Within MACE-MPA-0 (machine-learned potential), HgNiYSi$_{2}$ in I-4m2 is found to have a cell volume V (Z = 2) of 176.6 Å³.